Simulation summary

- CrMn2Ir5 in Pbam: r2SCAN+SOC spin-only magnetisation 0.23 T
- CoFe3 in R-3m: r2SCAN+SOC spin-only magnetisation 2.48 T [observed: CoFe3 (phase not stated): saturation magnetisation = 2.504 T (298 K)]
- PdCo2Ti in P4/mmm: r2SCAN+SOC spin-only magnetisation 0.42 T
- AlCuNi6 in P4/mmm: r2SCAN+SOC spin-only magnetisation 0.39 T
- Na2Cu(CO3)2·3H2O in P21/c: r2SCAN+SOC spin-only magnetisation 0.06 T
- Ni15Co2Y2 in R-3m: r2SCAN+SOC spin-only magnetisation 0.57 T
- Co7Sc2 in C2/m: r2SCAN+SOC spin-only magnetisation 1.04 T
- AlRh3Fe2 in Cmmm: r2SCAN+SOC spin-only magnetisation 1.29 T